{"compound": "GaVO4", "space_group": "I-4", "method": "DD-r2SCANH with spin-orbit coupling", "theoretical energy band gap [eV]": 7.1}